Simulation summary

Compound & Symmetry & Method & Result \\
\hline
La6BiP2S3 & C2/m & r2SCAN+rVV10 & La 5d contribution to N(EF) in states per eV per La atom 0.54; La 4f contribution to N(EF) in states per eV per La atom 0.095; Bi 6s contribution to N(EF) in states per eV per Bi atom 0.001; Bi 6p contribution to N(EF) in states per eV per Bi atom 0.13; P 3p contribution to N(EF) in states per eV per P atom 0.057; S 3p contribution to N(EF) in states per eV per S atom 0.049 \\
Y2RuSi2 & C2/m & r2SCAN meta-GGA & Y 4d contribution to N(EF) in states per eV per Y atom 0.71; Ru 4d contribution to N(EF) in states per eV per Ru atom 0.51; Si 3p contribution to N(EF) in states per eV per Si atom 0.19 \\
Ca5GaBi6 & C2/m & r2SCAN+rVV10 & Ca 3d contribution to N(EF) in states per eV per Ca atom 0.24; Ga 4s contribution to N(EF) in states per eV per Ga atom 0.060; Ga 4p contribution to N(EF) in states per eV per Ga atom 0.34; Bi 6s contribution to N(EF) in states per eV per Bi atom 0.030; Bi 6p contribution to N(EF) in states per eV per Bi atom 0.52 \\
Sc3PdGaAl2Ge2 & Amm2 & r2SCAN meta-GGA & Ge 4p contribution to N(EF) in states per eV per Ge atom 0.14 \\
TaV2Rh & Ama2 & r2SCAN meta-GGA & Ta 5d contribution to N(EF) in states per eV per Ta atom 0.30; V 3d contribution to N(EF) in states per eV per V atom 0.64; Rh 4d contribution to N(EF) in states per eV per Rh atom 0.26 \\
Mg5AgIn4 & P4/mmm & r2SCAN meta-GGA & Ag 4d contribution to N(EF) in states per eV per Ag atom 0.028; In 5s contribution to N(EF) in states per eV per In atom 0.12; In 5p contribution to N(EF) in states per eV per In atom 0.45 \\
Tl2ThPuSe4 & P2/m & r2SCAN+rVV10 & Se 4p contribution to N(EF) in states per eV per Se atom 0.026 \\
Pd5Te2 & C2/c & r2SCAN meta-GGA & Pd 4d contribution to N(EF) in states per eV per Pd atom 0.42; Te 5s contribution to N(EF) in states per eV per Te atom 0.073; Te 5p contribution to N(EF) in states per eV per Te atom 0.57 \\
BaPdGe3 & I4mm & r2SCAN meta-GGA & Ba 5d contribution to N(EF) in states per eV per Ba atom 0.22; Pd 4d contribution to N(EF) in states per eV per Pd atom 0.22; Ge 4s contribution to N(EF) in states per eV per Ge atom 0.047; Ge 4p contribution to N(EF) in states per eV per Ge atom 0.35 \\
HfTi2Al3 & Cmmm & r2SCAN meta-GGA & Hf 5d contribution to N(EF) in states per eV per Hf atom 0.78; Ti 3d contribution to N(EF) in states per eV per Ti atom 1.04; Al 3p contribution to N(EF) in states per eV per Al atom 0.17 \\
Ca8Sb5P & I-4 & r2SCAN+rVV10 & Ca 3d contribution to N(EF) in states per eV per Ca atom 0.27; Sb 5s contribution to N(EF) in states per eV per Sb atom 0.007; Sb 5p contribution to N(EF) in states per eV per Sb atom 1.23; P 3p contribution to N(EF) in states per eV per P atom 0.38 \\
TbMnSi & Pnma & r2SCAN meta-GGA & Tb 5d contribution to N(EF) in states per eV per Tb atom 1.01; Mn 3d contribution to N(EF) in states per eV per Mn atom 0.72; Si 3p contribution to N(EF) in states per eV per Si atom 0.14 \\
ScCo3B2 & P6/mmm & r2SCAN meta-GGA & Sc 3d contribution to N(EF) in states per eV per Sc atom 0.22; Co 3d contribution to N(EF) in states per eV per Co atom 0.41; B 2p contribution to N(EF) in states per eV per B atom 0.17 \\
Cu2Ge2AsP3 & C2 & r2SCAN meta-GGA & Cu 3d contribution to N(EF) in states per eV per Cu atom 0.40; Ge 4s contribution to N(EF) in states per eV per Ge atom 0.021; Ge 4p contribution to N(EF) in states per eV per Ge atom 0.13; As 4s contribution to N(EF) in states per eV per As atom 0.033; As 4p contribution to N(EF) in states per eV per As atom 0.80; P 3p contribution to N(EF) in states per eV per P atom 0.60 \\
Ba6RhAu2S & R3 & r2SCAN meta-GGA & Ba 5d contribution to N(EF) in states per eV per Ba atom 0.79; Rh 4d contribution to N(EF) in states per eV per Rh atom 0.15; Au 5d contribution to N(EF) in states per eV per Au atom 0.022; S 3p contribution to N(EF) in states per eV per S atom 0.11 \\
Ba2IrGa & R3m & r2SCAN+rVV10 & Ba 5d contribution to N(EF) in states per eV per Ba atom 0.90; Ir 5d contribution to N(EF) in states per eV per Ir atom 0.60; Ga 4s contribution to N(EF) in states per eV per Ga atom 0.078; Ga 4p contribution to N(EF) in states per eV per Ga atom 0.64 \\
Sr2CoMnO6 & I4/mmm & r2SCAN+U & Sr 4d contribution to N(EF) in states per eV per Sr atom 0.038; Co 3d contribution to N(EF) in states per eV per Co atom 0.45; Mn 3d contribution to N(EF) in states per eV per Mn atom 0.070; O 2p contribution to N(EF) in states per eV per O atom 0.67 \\
BaNiPdGe2 & I-4m2 & r2SCAN meta-GGA & Ba 5d contribution to N(EF) in states per eV per Ba atom 0.41; Ni 3d contribution to N(EF) in states per eV per Ni atom 0.70; Pd 4d contribution to N(EF) in states per eV per Pd atom 0.28; Ge 4s contribution to N(EF) in states per eV per Ge atom 0.050; Ge 4p contribution to N(EF) in states per eV per Ge atom 0.52 \\
V3GaN & Cmcm & r2SCAN meta-GGA & V 3d contribution to N(EF) in states per eV per V atom 0.75; Ga 4s contribution to N(EF) in states per eV per Ga atom 0.010; Ga 4p contribution to N(EF) in states per eV per Ga atom 0.096; N 2p contribution to N(EF) in states per eV per N atom 0.048 \\
VW3Cr2 & P4/mmm & r2SCAN meta-GGA & V 3d contribution to N(EF) in states per eV per V atom 0.88; W 5d contribution to N(EF) in states per eV per W atom 0.28; Cr 3d contribution to N(EF) in states per eV per Cr atom 0.52 \\
Ti4C2SbTe & P-6m2 & r2SCAN meta-GGA & Ti 3d contribution to N(EF) in states per eV per Ti atom 0.81; C 2p contribution to N(EF) in states per eV per C atom 0.062; Sb 5s contribution to N(EF) in states per eV per Sb atom 0.018; Sb 5p contribution to N(EF) in states per eV per Sb atom 0.54; Te 5s contribution to N(EF) in states per eV per Te atom 0.010; Te 5p contribution to N(EF) in states per eV per Te atom 0.097 \\
LaIrAs2 & Cmcm & r2SCAN meta-GGA & La 5d contribution to N(EF) in states per eV per La atom 0.24; La 4f contribution to N(EF) in states per eV per La atom 0.094; Ir 5d contribution to N(EF) in states per eV per Ir atom 0.31; As 4s contribution to N(EF) in states per eV per As atom 0.030; As 4p contribution to N(EF) in states per eV per As atom 0.21 \\
Sr3Ni2P3 & Cmcm & r2SCAN meta-GGA & Sr 4d contribution to N(EF) in states per eV per Sr atom 0.13; Ni 3d contribution to N(EF) in states per eV per Ni atom 0.57; P 3p contribution to N(EF) in states per eV per P atom 0.24 \\
Ag7BiF12 & R-3 & r2SCAN meta-GGA & Ag 4d contribution to N(EF) in states per eV per Ag atom 0.87; Bi 6s contribution to N(EF) in states per eV per Bi atom 0.027; Bi 6p contribution to N(EF) in states per eV per Bi atom 0.026; F 2p contribution to N(EF) in states per eV per F atom 0.24 \\